Simulation summary

According to r2SCAN, the (310) surface of Bi2O2(SO4) (C2/c) has a surface energy of 0.50 J/m2.
According to r2SCAN, SrRhIr2Ga4 (R-3m) has an absorption of a small sphere in water (400 to 700 nm) of 17 μm²/μm³ and an absorption of a small sphere in water (700 to 1350 nm) of 5.2 μm²/μm³.
According to vdW-DF3-opt2, SiSeS (P21/c) has a volume of 24.5 Å³/atom.
At the r2SCAN+rVV10 level, C15H17CuN5O (P21) shows a nearest neighbours (C–H) of 1.08 Å, a nearest neighbours (N–N) of 1.16 Å, a nearest neighbours (C–N) of 1.29 Å, a nearest neighbours (C–O) of 1.29 Å, a nearest neighbours (C–C) of 1.36 Å and a nearest neighbours (Cu–O) of 1.92 Å.
According to HSE06, RbV(HPO3)2 (Cmc21) has a calculated least direct gap of 2.95 eV.
According to r2SCAN+rVV10, Ba2AgSe3 (Cmcm) has a field gradient Vzz (Ag) of -2.79 ×10²¹ V/m² and a field gradient's asymmetry (Ag) of 0.24.
According to r2SCAN+D3(BJ), MoVS3Se (Cm) has a formation energy of -0.98 eV/atom.
At the r2SCAN level, Sc2(CN2)3 (R-3c) shows a static dielectric constant of 11.2.